Simulation summary

When Ta5Ge3 (space group I4/mcm) is calculated with the RPA on the bulk modulus (on r2SCAN's orbitals), the RPA bulk modulus is 214 GPa.
We ran the RPA on the bulk modulus (on r2SCAN's orbitals) on AuTh$_4$As$_3$ (space group Pm-3m, #221) and found that its RPA bulk modulus is 110 GPa.